Calculated properties

compound  symmetry  case  measured  theory  remark  result
FeCo3Al2  P4/mmm, no. 123  -  -  WC  doubtful  degree of spin polarisation around EF 29.87 %
MgCe2Cu2  P4/mbm, no. 127  Ca at the Mg position (Ca_Mg), site fraction 1/6  -  PBEsol  -  degree of spin polarisation around EF 12.98 %; maximum atom-resolved spin moment 0.149 μB
TaCo2Al  Fm-3m  -  -  r2SCAN  doubtful  degree of spin polarisation around EF 97.74 %
YV2Al4  I4/mmm, no. 139  neutral vanadium monovacancy (v_V), supercell size: 28 atoms  -  r2SCAN  doubtful  degree of spin polarisation around EF -9.34 %; net spin magnetization integrated over the cell 4.326 μB; maximum atom-resolved spin moment 2.115 μB
C15 NbCo2  Fd-3m  Hf substituting for Nb, 1 in 8  -  MS-B86bl  -  degree of spin polarisation around EF 9.78 %; maximum atom-resolved spin moment 1.324 μB
Co2AgCu  I4/mmm  (100) surface, 3.6 Å film  -  vdW-DF  doubtful  degree of spin polarisation around EF -68.19 %
MnSe2  P6_3/mmc, no. 194  -  MnSe2 (pyrite, Pa-3): ordered moment = 5 μB (for Mn)  BEEF-vdW  not the ground state  degree of spin polarisation around EF 61.45 %; maximum atom-resolved spin moment 3.272 μB